Calculations on Sr3Ta2O8 in No. 15 with HSE06 yield a net magnetic moment of 0.00 μB/formula unit.
Calculations on CeS in Fm-3m with PBE yield a magnetic moment of 0.00 μB per formula unit.
Calculations on antifluorite K2ReCl6 in Fm-3m with HSE06 yield a total spin moment of 0.00 μB per formula unit.
Calculations on Co3B2 in No. 194 with r2SCAN yield a net magnetic moment of 0.00 μB per formula unit.